Simulation summary

crystal & symmetry & functional & remark & energy of formation [eV per atom] \\
\hline
Sn2Ge3Se5 & R-3m & optB88-vdW & doubtful: it includes the strain energy of another functional's geometry & -0.39 \\
V3CAs & Cmcm & DFT-r2SCAN & - & -0.60 \\
Sc$_4$MoAl$_3$ & I4/mmm & DFT-r2SCAN & - & -0.38 \\
Ca2P & I4/mmm & r2SCAN+rVV10 & - & -1.07 \\
NaTh$_2$S$_3$ & P6$_3$/mmc & DFT-r2SCAN & - & -1.85 \\
CaGaGeH & P3m1 & RPA@r2SCAN & - & -0.46 \\
C$_{16}$H$_{20}$MnN$_{10}$O$_4$S$_2$ & P-1 & r2SCAN+rVV10 & - & -0.24 \\
AgCdCl$_3$ & C2/m & PBEsol+D3(BJ) & - & -0.85 \\